Calculated properties

Q: What does r²SCAN+rVV10 and r²SCAN give for Ba3Al2P4 (space group No. 62)?
A: The electron Frohlich coupling is 1.47, the electron polaron binding is 43 meV, the electron polaron mass is 1.1 m_e, the hole Frohlich coupling is 1.61, the hole polaron binding is 47 meV and the hole polaron mass is 1.3 m_e.

Task: estimate the r2SCAN result for LiZn2F5 (space group No. 63).
Answer: electron density of states mass 0.55 m_e, effective density of conduction states at 300 K 1e+19 per cm³, distance to the next conduction band 1.34 eV, hole mass 3.2 m_e, hole density of states mass 7.2 m_e and effective density of valence states at 300 K 4.9e+20 per cm³

Q: What does LDA give for orthorhombic NiGe (ε = +2% along [001], all other strain components zero)?
A: The calculated band gap is 0.0 eV.

Task: estimate the r²SCAN+rVV10 result for F-43m GaN(100) on P4/nmm AcOBr(001).
Answer: work of separation 1.69 J/m², shortest distance across 2.52 Å and interface dipole 1.50 eV